According to DFT-r2SCAN, Ag1 Au1 Ba1 Ga2 [Imm2] has a unit cell volume of 232.1 Å³ and a number of atoms in the cell of 10.
At the DFT-r2SCAN level, Cd1 Ge1 Li2 S4 [Pmn2_1] shows a unit cell volume of 341.3 Å³, a number of formula units Z of 2 and a volume per atom of 21.33 Å³.
At the DFT-r2SCAN level, Ag2 Br1 Cl3 Na2 [P4/mmm] shows a unit cell volume of 179.9 Å³, a number of formula units Z of 1 and a volume per atom of 22.49 Å³.
According to DFT-r2SCAN, Al1 Bi4 H4 In3 Rb4 [P3m1] has a unit cell volume of 486.8 Å³ and a number of formula units Z of 1.
At the rVV10 level, hexagonal GST147 [P-3m1] shows a unit cell volume (12 atoms) of 397.4 Å³ and a volume per atom of 33.11 Å³.
According to DFT-r2SCAN, Nb2B3 [Cmcm] has a unit cell volume (Z = 4) of 201.6 Å³.
According to optB86b-vdW, Ag2 Ga2 Sc1 Sr1 [P-3m1] has a unit cell volume (6 atoms) of 130.8 Å³.
At the SCAN level, Al1 In1 Ti2 [I-4m2] shows a unit cell volume of 140.6 Å³ and a number of formula units Z of 2.
According to DFT-HSE06, Y3Sc2GaN6 [C2/m] has a unit cell volume (24 atoms) of 304.9 Å³.
At the DFT-r2SCAN level, Al1 N6 Sc5 [Cmmm] shows a unit cell volume of 264.5 Å³ and a number of atoms in the cell of 24.
According to r2SCAN+rVV10, Cl6 Fr2 Pb1 [Fm-3m] has a unit cell volume of 1156 Å³, a number of atoms in the cell of 36 and a volume per atom of 32.12 Å³.
According to DFT-PBEsol, Ag5 Br1 Cl3 I1 [Imm2] has a unit cell volume of 441.1 Å³ and a number of formula units Z of 2.
At the r2SCAN+rVV10 level, Ba1 O6 Pb1 Ti2 [P4mm] (remark: doubtful: it relaxed to a cell whose proportions differ from the given one's by over 8%) shows a unit cell volume (Z = 1) of 126.8 Å³.
According to DFT-PBE, TaW2ReOs4B2 [P4/mbm] has a unit cell volume (Z = 2) of 270.6 Å³ and a volume per atom of 13.53 Å³.
At the PET-OMat-S (machine-learned potential) level, Mn4Ir2Co4CuAuAl4 [I-42m] shows a unit cell volume (32 atoms) of 414.9 Å³.
According to DFT-PBEsol, Cu4 Ga1 [I4/m] has a unit cell volume (10 atoms) of 120.4 Å³.
At the HSE06+D3 level, BiTaO4 [Pnna] shows a unit cell volume of 322.8 Å³ and a number of formula units Z of 4.
At the DFT-r2SCAN level, BiAlO3 [R-3] shows a unit cell volume (hexagonal axes, Z = 6) of 451.2 Å³ and a volume per atom of 15.04 Å³.
According to PET-OMAD-S (machine-learned potential), Ag1 Pd8 Zn2 [C2/m] has a unit cell volume (22 atoms) of 317.8 Å³.
At the r2SCAN+rVV10+SOC level, C1 Cl3 F3 Sn1 [C2/m] shows a unit cell volume (32 atoms) of 727.1 Å³.
At the r2SCAN+U level, ferric niobate [P-42_1m] shows a unit cell volume of 133.6 Å³ and a number of atoms in the cell of 12.
According to GFN1-xTB (tight binding), PbSi3CGe3 [Pmm2] has a unit cell volume of 171.1 Å³ and a number of atoms in the cell of 8.
At the OFR2 level, ordered In0.5Ga0.25Al0.25P0.75Sb0.25 [Cm] shows a unit cell volume (16 atoms) of 395.2 Å³.
At the DFT-r2SCAN level, La2PtAu [Amm2] shows a unit cell volume (8 atoms) of 211.8 Å³.